| Crystal | Space group | Case | Theory | Result |
|---|---|---|---|---|
| CaB2SiO6 | R-3, rhombohedral | - | r²SCAN | lowest optical phonon frequency at Γ (imaginary shown as negative) 195.0 cm-1; average high-frequency dielectric constant 2.968; isotropically averaged refractive index n(λ → ∞) 1.723; birefringence Δn (ne − no) -0.088 |
| Ca2Rh3As | R-3m | -0.5% biaxial strain in the (0001) plane | PET-OMAD-S (machine-learned potential) | lowest optical phonon frequency at Γ (imaginary shown as negative) 98.44 cm-1 |
| In3Ga2P2Sb3 | R3m, rhombohedral | - | GGA-PBEsol | lowest optical phonon frequency at Γ (imaginary shown as negative) 26.74 cm-1 |
| Mg3CdO4 | Pmmm | - | GGA-PBEsol | lowest optical phonon frequency at Γ (imaginary shown as negative) 115.2 cm-1; κl,avg (300 K) 7.923 W/(m·K); average lattice thermal conductivity of the isotopically pure crystal at 300 K 8.055 W/(m·K) |
| VTaO5 | C2/c, monoclinic | - | HSE06 | lowest optical phonon frequency at Γ (imaginary shown as negative) -38.99 cm-1 |
| CsLiTe | P4/nmm, tetragonal | - | GGA-PBEsol | lowest optical phonon frequency at Γ (imaginary shown as negative) 48.50 cm-1; κl,avg (300 K) 1.158 W/(m·K); κL perpendicular to c at 300 K 1.417 W/(m·K); c-axis component of the lattice thermal conductivity tensor at 300 K 0.641 W/(m·K); average lattice thermal conductivity of the isotopically pure crystal at 300 K 1.173 W/(m·K); average high-frequency dielectric constant 4.861 |
| Ti2Ta5Mo | I4/mmm | - | HSE06 | lowest optical phonon frequency at Γ (imaginary shown as negative) -124.3 cm-1 |
| K2CuGaF6 | C2/m, monoclinic | - | SevenNet-l3i5 (machine-learned potential) | lowest optical phonon frequency at Γ (imaginary shown as negative) -38.67 cm-1 |